## infinite-layer CaFeO2 (P4/mmm)
HSEsol results
remark: other calculations of this phase find no net moment
total magnetic moment: 3.92 μB/formula unit

## CoFe2Pt (Pmmm)
PW91 results
remark: another spin order may be lower
magnetic moment: 7.46 μB per formula unit